First-principles data

At the r2SCAN level, (H3O)Zr2(PO4)3 (C2) shows a mean Bader basin volume (Zr) of 10.0 Å³, a mean Bader basin volume (H) of 1.7 Å³, a mean Bader basin volume (P) of 2.8 Å³ and a mean Bader basin volume (O) of 17.0 Å³.

At the r2SCAN level, Ba$_{2}$O$_{3}$Pt(001) surface (Immm) (terminated by O over Ba) shows a tensile surface stress averaged over directions of 2.2 N/m.

At the r2SCAN level, B$_{6}$GaO$_{18}$Sr$_{6}$Y (R-3) (300 K) shows a lattice thermal conductivity within one 100 nm grain (a) of 1.7 W/(m K), a lattice thermal conductivity within one 100 nm grain (b) of 1.7 W/(m K) and a lattice thermal conductivity within one 100 nm grain (c) of 1.9 W/(m K).

According to r2SCAN, Pd$_{2}$Se$_{3}$Sn (P-3m1) has a field gradient Vzz (Sn) of -7.18 ×10²¹ V/m², a field gradient's asymmetry (Sn) of 0.00, a field gradient Vzz (Se) of -5.28 ×10²¹ V/m² and a field gradient's asymmetry (Se) of 0.45.

According to r2SCAN, AgBa$_{8}$ (I4/mmm) has a bulk modulus of 9 GPa.

According to a dielectric-dependent hybrid + spin-orbit coupling, LaGa0.5Sc0.5O3/AgTaO3 on AgTaO3(001) has a hole barrier from the first layer into the second of -0.580 eV, a computed first layer's gap of 6.664 eV and a computed second layer's gap of 3.324 eV.

According to r2SCAN, hexagonal gallium(III) nitride has a specific heat at 300 K of 0.421 J/(g K).

At the r2SCAN, against HSE06's band edges level, a B substitutional on Si in BeMgP$_{4}$Si$_{2}$ (I-4) shows a defect's donor level, below the conduction-band bottom of 1.38 eV, a defect's deepest level, from the nearer band edge of 0.59 eV, a defect's acceptor level, above the valence-band top of 0.59 eV, a defect's classical barrier to capture of 0.66 eV and a peak energy of the acceptor's emission of 1.01 eV.

At the r2SCAN level, GeRh$_{2}$Zn(110) surface (P4/mmm) (6.4 Å thin film) shows a work function of 4.67 eV.

According to r2SCAN+rVV10 with HSE06 band edges, a Sb substitutional on Ge in Ag$_{2}$CdGeSe$_{3}$Te (Cm) has a unpaired electrons (charge +1) of 0.00 and a unpaired electrons (charge 0) of 1.

At the r2SCAN level, ScIn3Se6 (R3) (on the lattice of ScIn3S6) shows a lowest optical phonon at the zone centre (negative if imaginary) of 49.10 cm⁻¹, a mean electronic relative permittivity of 9.560 and a long-wavelength refractive index (mean over directions) of 3.092.

According to r2SCAN, CaIn$_{2}$Mg$_{3}$ (C2/m) has a field gradient Vzz (Ca) of 0.97 ×10²¹ V/m², a field gradient's asymmetry (Ca) of 0.07, a quadrupole coupling size (Ca) of 0.961 MHz and a highest NQR line (Ca) of 0.206 MHz.